Calculated properties

| formula | symmetry | method | mean distance from Bi to its 8 nearest neighbours [Å] | mean distance from Sb to its 8 nearest neighbours [Å] |
|---|---|---|---|---|
| monoclinic Bi3O16SbV4 | P2 | HSE | 2.485 | 2.494 |